{"compound": "CdZnO2", "space_group": "No. 31", "method": "r²SCAN + spin-orbit coupling", "remark": "The undoped crystal's own electrons and holes change the coefficient by 10 μV/K or more up to 10¹⁹ per cm³ at 600 K and up to 10²⁰ at 900 K, and the second set's often at heavier doping and lower temperature too. Those values, of which some even have their sign reversed, hang on the gap, and on giving electrons and holes the same relaxation time. r2SCAN usually makes a gap too narrow. HSE06 gives these bands a gap of 1.47 eV", "undoped Seebeck coefficient (300 K) [μV/K]": -522, "undoped Seebeck coefficient (600 K) [μV/K]": -244, "undoped Seebeck coefficient (900 K) [μV/K]": -163}